Computed values

NbNa3Se4 (space group I-43m) by r2SCAN-L -> volume of the conventional unit cell (Z = 2) 404.7 Å³, volume per atom 25.30 Å³
SnMn3Sr4O12 (space group Im-3m) by r2SCAN+U -> unit cell volume (Z = 2) 464.0 Å³
RbIrS2 (space group R-3m) by vdW-DF-cx -> cell volume V (hexagonal axes) 248.3 Å³, number of formula units Z 3
LaBC2N2 (space group C2/m) by DFT-r2SCAN -> conventional cell volume (12 atoms) 179.5 Å³, volume per atom 14.96 Å³
SrB5C2N3 (space group Cmcm) by DFT-r2SCAN -> cell volume 562.3 Å³, number of atoms in the cell 44
TaRuK2O6 (space group Fm-3m) by DFT-r2SCAN -> unit cell volume 487.6 Å³, number of formula units Z 4
NbSe3 (space group P21/m) by r2SCAN+rVV10 -> unit-cell volume 349.8 Å³, number of formula units Z 4, volume per atom 21.86 Å³
MoO3 (space group Pcca) by DFT-r2SCAN -> volume of the unit cell 455.4 Å³, number of atoms in the cell 32
HfV3CN3 (space group P4mm) by SevenNet-0 (machine-learned potential) -> unit cell volume 78.48 Å³, number of atoms in the cell 8
GaVO4 (gallium orthovanadate) (space group Cmcm) by MACE-MPA-0 (machine-learned potential) -> unit cell volume (24 atoms) 294.8 Å³
SrC2O2N2 (strontium cyanate) (space group R3c) by DFT-r2SCAN -> cell volume V (hexagonal axes, 126 atoms) 1544 Å³
RbAc2CuTeSe3 (space group Cmcm) by DFT-r2SCAN -> unit-cell volume 1067 Å³, number of atoms in the cell 32, volume per atom 33.33 Å³
TiZr2Pt (space group Ama2) by HISS -> cell volume V 297.8 Å³, number of atoms in the cell 16, volume per atom 18.61 Å³
Ga8AsN7 (space group Fm-3m) by DFT-PBEsol -> conventional cell volume (64 atoms) 681.2 Å³, volume per atom 10.64 Å³
NbW2Mo (space group Immm) by r2SCAN+SOC -> unit cell volume (Z = 2) 130.3 Å³
Cd4Mg2Se2S3Te (space group Cm) by SevenNet-l3i5+D3(BJ) (machine-learned potential) -> unit cell volume (24 atoms) 646.2 Å³